Si2GeO6 (#5) by WC -> volume of the unit cell 236.5 Å³, number of atoms in the cell 18, volume per atom 13.14 Å³
CaMgAu2Al (#22) by HSE06 -> volume of the unit cell (20 atoms) 429.2 Å³
La2TiO5 (#14) by r2SCAN -> volume of the unit cell (Z = 4) 415.4 Å³
RhHfTe4 (P2/m) by r2SCAN+rVV10 -> volume of the unit cell (6 atoms) 168.3 Å³, volume per atom 28.05 Å³